Simulation summary

* BeTe (F-43m): HSE06+D3 theoretical lowest direct bandgap 4.42 eV, theoretical SOC-corrected band gap 2.21 eV, density 5.33 g/cc, energy above the lowest-energy combination of other phases -451 meV atom⁻¹; vs measured: smallest direct gap = 4.1 eV (zinc blende, 300 K, optical reflection), band gap = 2.8 eV (indirect), density = 5.09 g/cm³ (zincblende, calculated (X-ray) density)
* silver copper sulfide (Ag₂CuS₂) (Immm): r2SCAN imaginary dielectric function ε2 (interband only) at 0.5 eV 0.02, imaginary dielectric function ε2 (interband only) at 0.75 eV 0.21, imaginary dielectric function ε2 (interband only) at 1 eV 4.9, imaginary dielectric function ε2 (interband only) at 1.25 eV 4.5, imaginary dielectric function ε2 (interband only) at 1.5 eV 3.9, imaginary dielectric function ε2 (interband only) at 2 eV 4.3
* molybdenum cobalt phosphide (MoCoP) (Pnma): r2SCAN nearest-neighbour bond length d(Co–P) 2.18 angstrom, nearest-neighbour bond length d(Mo–P) 2.36 angstrom
* samarium ruthenium germanide (Sm₃Ru₂Ge₂) (Pbcm): r2SCAN ε′(633 nm) 1.3, imaginary part of the dielectric function at 633 nm 22
* barium yttrium oxide (BaY₂O₄) (Cmcm), at a temperature of 300 K: r2SCAN cutoff frequency for 50% of the phonon heat transport in 100 nm grains 90 cm-1, cutoff frequency for 90% of the phonon heat transport in 100 nm grains 221 cm-1
* rocksalt GaN, Co at the Ga position, 25% Co-doped: r2SCAN-L (remark: doubtful: the moment doesn't fit the electron count, so bands are partly filled on this k-mesh) net spin magnetic moment per cell 0.768 μB, maximum atom-resolved spin moment 0.881 μB
* NaKTeBr₆ (P312), +1% axial strain in the [112̄0] direction: r2SCAN strain-induced change in total energy 0.111 meV atom⁻¹, longitudinal stress in uniaxial tension (+) or compression (−) 0.098 GPa
* CuFeO(AsO4) (Pnma): r2SCAN+U (remark: not an altermagnet) maximum spin polarization of the current over all directions 0.00 %, maximal altermagnetic spin-splitting energy 0.00 eV, mean altermagnetic band splitting 0.000 eV
* Cu3In3Ta2S8 (C2): r2SCAN formation energy per atom -0.70 eV atom⁻¹
* intermetallic Na₂Zn₇Al (P4̄m2): SevenNet-0 (machine-learned potential) second-order elastic constant C44 18.15 GPa, Poisson's ratio νH in the Hill approximation 0.418
* intermetallic AgCu₅ (P4/mmm): HSE06 DOS within ~0.2 eV of EF 0.233 states/eV per atom
* Ti6Sn2O (P-3m1): HSE06 DOS within ~0.4 eV of EF 0.606 states/eV per atom